Computed values

Ga₄SnSb₂Te (space group I4̄2m), gap: HSE06, wavelength: 1550, height: 310 / r2SCAN with the gap of HSE06, with independent particles / highest principal refractive index n_max (1550 nm) 3.88